Calculated properties

- Ag6MgF8 (space group R-3): r2SCAN meta-GGA silver phonon band centre 85 cm⁻¹, magnesium phonon band centre 348 cm⁻¹, fluorine phonon band centre 231 cm⁻¹
- monoclinic aluminum orthotantalate (space group C2/m, No. 12): r2SCAN meta-GGA aluminum phonon band centre 413 cm⁻¹, tantalum phonon band centre 201 cm⁻¹, oxygen phonon band centre 495 cm⁻¹
- LiBaZr2F11 (space group I4/m): r2SCAN meta-GGA lithium phonon band centre 342 cm⁻¹, barium phonon band centre 86 cm⁻¹, zirconium phonon band centre 250 cm⁻¹, fluorine phonon band centre 305 cm⁻¹
- orthorhombic CuCrHfS4 (space group Imma, No. 74): r2SCAN meta-GGA mean vibrational frequency 221 cm⁻¹, Debye temperature θD from the average phonon frequency 424 K, largest gap in the phonon spectrum 0 cm⁻¹, zero-point vibrational energy (ZPVE) 41.1 meV per atom, cv at 298 K 0.371 J g⁻¹ K⁻¹
- triclinic La4Bi2O9 (space group P1, No. 1): r2SCAN meta-GGA lanthanum phonon band centre 138 cm⁻¹, bismuth phonon band centre 106 cm⁻¹, oxygen phonon band centre 336 cm⁻¹
- hexagonal Cs3Nb2Cl9 (space group P6_3/mmc, No. 194): r2SCAN+rVV10 cesium phonon band centre 57 cm⁻¹, niobium phonon band centre 199 cm⁻¹, chlorine phonon band centre 172 cm⁻¹
- orthorhombic IGZO (space group Cmcm, No. 63): r2SCAN meta-GGA zinc phonon band centre 182 cm⁻¹, indium phonon band centre 175 cm⁻¹, gallium phonon band centre 247 cm⁻¹, oxygen phonon band centre 453 cm⁻¹
- trigonal BaGaSnH (space group P3m1, No. 156): r2SCAN meta-GGA barium phonon band centre 83 cm⁻¹, gallium phonon band centre 148 cm⁻¹, tin phonon band centre 111 cm⁻¹, hydrogen phonon band centre 929 cm⁻¹